Ca3LaFe4C4 in I4mm by PBEsol+DMFT => γel 23.98 mJ/(mol K²)
a-Zr18.2Nb8.3Al6.6O66.9 by r²SCAN+rVV10 (remark: a learned potential made the glass) => phonon entropy at 300 K 2.12 k_B per atom, zero-point energy (ZPE) 73.5 meV per atom
AlAs in P42/mnm by DFT-PBEsol => lowest zone-centre optic mode frequency (negative when imaginary) 27.03 cm-1, αV/3 (300 K) 3.035 ppm/°C, Grüneisen coefficient at a temperature of 300 K 0.386, heat capacity at 300 K under constant pressure 44.36 J/(mol K), entropy (298.15 K) 56.88 J/(mol K); vs observed: AlAs (F-43m): Grüneisen parameter 0.66 (high-temperature value, thermal expansion), heat capacity 45.8 J/(mol K) (298.15 K), standard entropy 60.25 J/(mol K) (298.15 K); AlAs (sphalerite, F-43m): linear thermal expansion coefficient 5.2 10⁻⁶/K (300 to 1100 K, mean, from lattice parameter data)
Ru3Sn7 in Im-3m by DFT-r2SCAN => vibrational entropy at 50 K 44 J/(mol K), vibrational entropy at 100 K 140 J/(mol K), vibrational entropy at 200 K 285 J/(mol K), vibrational entropy at 298 K 379 J/(mol K), vibrational entropy at 600 K 549 J/(mol K), vibrational entropy at 1000 K 676 J/(mol K)
La2Pd4Zn3Ge in P-4m2 by DFT-r2SCAN => ΔE_hull 53 meV per atom, cohesive energy of the solid 3.98 eV per atom, DOS at EF 0.49 per eV per atom, γ_band 11.4 mJ/(mol K²), ρ_calc 8.30 g cm⁻³
RhCoP(100) surface in P4/nmm, 8.8 Å film by PBEsol+DMFT => γel 9.798 mJ/(mol K²)
CaSn(H2PO2)6 in R-3 by r²SCAN+rVV10 => vibrational entropy at 50 K 61 J/(mol K), vibrational entropy at 100 K 166 J/(mol K), vibrational entropy at 200 K 352 J/(mol K), vibrational entropy at 298 K 496 J/(mol K), vibrational entropy at 600 K 845 J/(mol K), vibrational entropy at 1000 K 1168 J/(mol K)
amorphous TaAuTi alloy (atomic ratio Ta:Au:Ti = 56:35:9) by DFT-r2SCAN (remark: a learned potential made the glass; some cells are partly ordered) => electronic density of states at the Fermi energy 0.74 per eV per atom, unrenormalized Sommerfeld coefficient γ 2.0 ×10⁻⁴ k_B/K per atom
YNbO4 in I41/amd by DFT-r2SCAN => vibrational entropy at 50 K 9.0 J/(mol K), vibrational entropy at 100 K 35.4 J/(mol K), vibrational entropy at 200 K 89.4 J/(mol K), vibrational entropy at 298 K 132.0 J/(mol K), vibrational entropy at 600 K 221.4 J/(mol K), vibrational entropy at 1000 K 294.0 J/(mol K)
BaSrRu2O6 in Imm2, -0.75% uniaxial strain along [001] by PBEsol+DMFT => γel 70.36 mJ/(mol K²)
CaCuAl in P-62m by DFT-r2SCAN => ΔE_hull 47 meV per atom, cohesive energy of the solid 3.44 eV per atom, DOS at EF 0.47 per eV per atom, γ_band 3.33 mJ/(mol K²), ρ_calc 3.66 g cm⁻³
Ca3Cu3Ge in C2/m by DFT-r2SCAN => ΔE_hull 121 meV per atom, cohesive energy of the solid 3.37 eV per atom, DOS at EF 0.45 per eV per atom, γ_band 7.49 mJ/(mol K²), ρ_calc 4.17 g cm⁻³